DFT results

A neutral Al vacancy in tetragonal Sr₂AlO₃H (space group I4mm, No. 107) (calculated in a cell of 35 atoms) was studied in DFT (r2SCAN), where its average outward displacement of the defect's nearest neighbors equals 0.233 Å and its maximum host-atom displacement Δr_max equals 0.275 Å.
Within DFT (r2SCAN), a neutral Al-on-Pt antisite defect in tetragonal PtNi₃Al₄ (space group I4/mmm, No. 139) (calculated in a cell of 32 atoms) (remark: doubtful: a label or description may not fit the structure that was computed) is found to have an average outward displacement of the defect's nearest neighbors of 0.010 Å.
Within DFT-PBEsol, a neutral V vacancy in V3CoGaSe8 (space group R3m) (26-atom cell) is found to have an average outward displacement of the defect's nearest neighbors of -0.025 Å and a maximum host-atom displacement Δr_max of 0.225 Å.
A neutral Se vacancy (site 1 of 2) in hexagonal dipotassium diselenide (KSe) (space group P-62m, No. 189) (calculated in a cell of 36 atoms) was studied in DFT (r2SCAN), where its average outward displacement of the defect's nearest neighbors equals -1.053 Å and its maximum host-atom displacement Δr_max equals 1.053 Å.